rock-salt VC [Fm-3m] by r2SCAN+rVV10 → volume of the unit cell (8 atoms) 70.88 Å³, volume per atom 8.860 Å³
MoIrPt₂ [Pmm2] by r2SCAN → volume of the unit cell (Z = 1) 59.84 Å³
NdCuAl3 [I4mm] by PBEsol → volume of the unit cell (10 atoms) 185.5 Å³, volume per atom 18.55 Å³
BaSrOI₂ [Ima2] by MACE-MPA-0 (machine-learned potential) → volume of the conventional unit cell (Z = 4) 703.2 Å³